First-principles data

hexagonal molybdenum phosphide, 600 K by r2SCAN → third- to second-order force ratio F3/F2 in percent at classical thermal displacements 16, percent 4-phonon contribution to τ⁻¹ of heat-carrying phonons 6, percentage contribution of tunneling to thermal conductivity 0.00